PBEsol+D3+SOC run on MgZnSe2 in P3m1 finished: mh* (harmonic average over directions) = 0.327 mₑ
HSE06+D3(BJ) run on Cu2TeI3Br3 in P1, triclinic (remark: doubtful: this method may have relaxed the cell to another structure than the given one) finished: mh* (harmonic average over directions) = 0.675 mₑ, maximum phonon frequency at Γ (simulation cell) = 201.7 cm-1, mixing energy relative to Cu2TeBr6 and Cu2TeI6 in the R-3 structure = 1.180 meV per atom
LDA run on Hg3Mg5S7Se in P3m1, trigonal, biaxially strained by -2% in the (0001) plane finished: mh* (harmonic average over directions) = 0.423 mₑ
r²SCAN run on Na3LiAu4Br8 in R-3m (remark: doubtful) finished: mh* (harmonic average over directions) = 1.590 mₑ
TPSS run on Cs2LiScCl6 in Fm-3m, cubic (remark: doubtful) finished: mh* (harmonic average over directions) = 1.606 mₑ
r²SCAN run on SrCaNI in P63mc, hexagonal (remark: doubtful) finished: mh* (harmonic average over directions) = 5.463 mₑ
r²SCAN run on Th3P4-type Hf3N4, +1.2% strain applied along the [111] axis finished: mh* (harmonic average over directions) = 0.548 mₑ, strain energy = 1.209 meV per atom, σ (uniaxial, tension positive) = 2.955 GPa
r2SCAN+D3(BJ)-ATM run on Li2YSbSe4 in P2/m finished: mh* (harmonic average over directions) = 0.300 mₑ